At the r2SCAN level, Sc2P3N7 in P-421m shows a r.m.s. amplitude of thermal vibration of Sc along the c-axis at T = 298 K of 0.066 Å, a root mean square atomic displacement (Sc, ⊥ c, 298 K) of 0.069 Å, a r.m.s. amplitude of thermal vibration of P along the c-axis at T = 298 K of 0.052 Å, a root mean square atomic displacement (P, ⊥ c, 298 K) of 0.051 Å, a r.m.s. amplitude of thermal vibration of N along the c-axis at T = 298 K of 0.063 Å and a root mean square atomic displacement (N, ⊥ c, 298 K) of 0.072 Å.

According to r²SCAN+rVV10, MnGeF4 in R-3m, No. 166 (remark: doubtful) has a directionally averaged hole effective mass (harmonic mean) of 3.487 m₀.

At the r2SCAN level, FrNbO3 in P-1 shows an average volume of francium atoms by Bader partitioning of 40.5 Å³, an average volume of niobium atoms by Bader partitioning of 9.6 Å³ and an average volume of oxygen atoms by Bader partitioning of 16.4 Å³.

According to r²SCAN, against HSE06's band edges, Bi on S's site in CuSCN in P63mc has a donor ionisation energy (EC − ED) of 2.51 eV, an acceptor ionization energy of 1.56 eV and a deepest defect transition level, from the nearer of the VBM and CBM of 1.56 eV.

At the r²SCAN shifted to the HSE06 gap level, Na4BiNp3S8 in R-3m, No. 166 shows a computed optical absorption onset relative to Eg of 0.02 eV, an energy at which direct absorption first reaches 10 per micrometre of 1.88 eV, a direct absorption coefficient at 589 nm of 15 per μm and a limiting efficiency of a 0.5-micrometre-thick solar cell based on the direct absorption spectrum of 28.9 %.

At the r2SCAN level, Sr3Ti2O6 in I4/mmm, No. 139 shows a DOS within ~0.4 eV of EF of 0.333 states/eV per atom.

According to r2SCAN, Ca2Pt4GaGe3 in P-4m2, No. 115 has an occupation n_5d per Pt atom of 9.1, a platinum 5d band centre (filled states only, Fermi level at zero) of -3.92 eV, an occupation n_4s per Ga atom of 1.3, a gallium 4s band centre (filled states only, Fermi level at zero) of -6.82 eV, an occupation n_4p per Ga atom of 2.3 and a gallium 4p band centre (filled states only, Fermi level at zero) of -3.75 eV.

At the r2SCAN level, Sr3Pd2Ag3 in Cmcm, No. 63 shows an imaginary dielectric function ε2 (interband only) at 0.5 eV of 63, an imaginary dielectric function ε2 (interband only) at 0.75 eV of 39, an imaginary dielectric function ε2 (interband only) at 1 eV of 21, an imaginary dielectric function ε2 (interband only) at 1.25 eV of 16, an imaginary dielectric function ε2 (interband only) at 1.5 eV of 16 and an imaginary dielectric function ε2 (interband only) at 2 eV of 12.

According to r2SCAN, Ca2SnO4 in Pbam has an rms displacement of O along the a axis at 298 K of 0.074 Å, a root-mean-square displacement of oxygen atoms along b at 298 K of 0.078 Å and a r.m.s. amplitude of thermal vibration of O along the c-axis at T = 298 K of 0.073 Å.

At the r2SCAN level, Ho3In5 in Cmcm, No. 63 shows a worst-axis ρ0λ of 30.0 ×10⁻¹⁶ Ω m².

At the PET-MAD-S 1.6 (machine-learned potential) level, Cu6SnTeSe4S4 in Imm2 shows a ΔEf of -0.17 eV atom⁻¹.

According to an optimally tuned hybrid with spin-orbit coupling, Sc2Mo3O12 in Pbcn, No. 60 has a computed E_gap of 6.21 eV.